First-principles data

Crystal, Symmetry, System, Theory, Remark, Result
Sr2IrNbO6, P21/m, -, DFT (r2SCAN), -, elastic constant (C46) -9.7 GPa
Cd2Na2Rb2TeSe3, #6, -, hybrid DFT (HSE06), doubtful: it includes the strain energy of another functional's geometry, energy of mixing from RbNaCdTe2 and RbNaCdSe2 in the P2/m structure 3.995 meV/atom
CrGa3Mg2S8, #166, -, DFT (r2SCAN), -, "electrons per atom (filled shells, Ga 4s) 0.9; band centre from the valence band top (filled shells, Ga 4s) -6.83 eV; electrons per atom (filled shells, Ga 4p) 1.7; electrons per atom (filled shells, Cr 3d) 4.6; band centre from the valence band top (filled shells, Cr 3d) -1.70 eV; electrons per atom (filled shells, S 3p) 4.8"
CuKBr2, #63, -, r²SCAN+rVV10, -, "electrons per atom (filled shells, K 3p) 6.0; band centre from the valence band top (filled shells, K 3p) -14.01 eV; electrons per atom (filled shells, Cu 3d) 9.9; band centre from the valence band top (filled shells, Cu 3d) -1.03 eV; electrons per atom (filled shells, Br 4p) 5.7; band centre from the valence band top (filled shells, Br 4p) -3.75 eV"
Si2N2O, #36, hydrogen interstitial neighboring the silicon vacancy (H_i–V_Si), PBE0, v_Si(-3) may not be converged; v_Si can rearrange into a lower defect, binding energy (positive if they attract) (v_Si(-3) + H_i(+1) → v_Si–H_i(-2)) 4.24 eV
Y2GeSi2, Immm, -, DFT (r2SCAN), -, field gradient Vzz (Si) -4.62 ×10²¹ V/m²; field gradient's asymmetry (Si) 0.43
SrTiSb, I4/mmm, "+1% biaxial strain in the (110) plane, other dimensions held", hybrid DFT (HSE06), -, computed band gap 0.00 eV
Mo3VNb (010), #63, 15.6 Å thin film, r²SCAN+rVV10, -, computed band gap 0.00 eV
Al3IrCa2, #194, -, DFT (r2SCAN), -, states at the Fermi level per eV per atom of its element (Ca 3d) 0.31; states at the Fermi level per eV per atom of its element (Ir 5d) 0.47; states at the Fermi level per eV per atom of its element (Al 3p) 0.45
Ba4Ta3VO12, Im-3m, -, hybrid DFT (HSE06), -, sizes of the largest moments within atomic spheres (V) 2.07 μB
Sr2ZnP2, Ibam, "Al on Zn's site, in the growth that favours it most", r²SCAN+rVV10 with HSE06 band edges, -, formation energy with Fermi level at valence band top (charge +1) -0.60 eV; formation energy with Fermi level at valence band top (charge 0) 0.77 eV
ZnBeSi2P4, #82, electron transport, r²SCAN+SOC, -, Seebeck coefficient at 900 K (doping 1e+18 per cm³) -657 μV/K; Seebeck coefficient at 900 K (doping 1e+19 per cm³) -460 μV/K; Seebeck coefficient at 900 K (doping 1e+20 per cm³) -266 μV/K; Seebeck coefficient at 900 K (doping 1e+21 per cm³) -107 μV/K
Ag2KSbS3, #2, -, r²SCAN+SOC, -, r2SCAN gap with the coupling 1.98 eV
ZnWNb2, #123, -, DFT (r2SCAN), -, bulk modulus 192 GPa
stannite-type SnCoCu2Se4, -, -, DFT (r2SCAN), without LO-TO splitting, top optical phonon 245 cm-1
Ni3Zn2O8, #186, -, r²SCAN+U+rVV10, -, volume 9.6 Å³/atom
PtPd4W, #10, -, DFT (r2SCAN), -, nearest neighbours (W–Pd) 2.70 Å; nearest neighbours (Pd–Pt) 2.73 Å
AlAg2Ca6, #71, -, DFT (r2SCAN), -, plasma frequency 2.40 eV; rms Fermi velocity 3.15 ×10⁵ m/s; resistivity times mean free path 30.4 ×10⁻¹⁶ Ω m²; lowest plasma frequency 1.68 eV; highest plasma frequency 3.15 eV; resistivity times mean free path along best axis 19.7 ×10⁻¹⁶ Ω m²
CsNH2, #1, -, DFT (r2SCAN), -, mean electron mass 0.43 m_e
VSn2TlCl8, #2, -, r²SCAN+U+rVV10, -, "sizes of spin moments (with spin-orbit coupling, V) 1.74 μB; net spin moment (with spin-orbit coupling) 2.00 μB per formula unit"
Zn2ScBaGe2, #164, -, MACE-MPA-0 (machine-learned potential), -, volume 22.4 Å³/atom
GaGeS, #166, -, HSE06+SOC, -, undoped conductivity over relaxation time (600 K) 0.0051 ×10¹⁸ per Ω m s; undoped conductivity over relaxation time (900 K) 0.073 ×10¹⁸ per Ω m s
Al2GaPSb2, #156, -, DFT (PBEsol), without LO-TO splitting, top optical phonon 418 cm-1
MnB2SiO6, #148, -, PBEsol+SOC, -, net moment 0.50 μB/atom